K3Ir2O6 in No. 148 | r2SCAN shifted to the HSE06 gap | ordinary refractive index at 589 nm: 2.02 | refractive index along the c axis at 589 nm: 1.38
BaPd6Ge4 in No. 187 | DFT (r2SCAN) | formation enthalpy: -0.58 eV/atom
Zr2AsN in P4/mmm | DFT (r2SCAN) | electronic DOS in a window of about ±0.2 eV centered on the Fermi energy: 0.426 states/eV per atom | average Fermi velocity: 7.589 10⁵ m/s
half-Heusler TaCoSn, CB electrons | HSE06 + SOC | Seebeck coefficient (1e+18 cm⁻³ doping, 900 K): -713 μV K⁻¹ | Seebeck coefficient (1e+19 cm⁻³ doping, 900 K): -519 μV K⁻¹ | Seebeck coefficient (1e+20 cm⁻³ doping, 900 K): -324 μV K⁻¹ | Seebeck coefficient (1e+21 cm⁻³ doping, 900 K): -148 μV K⁻¹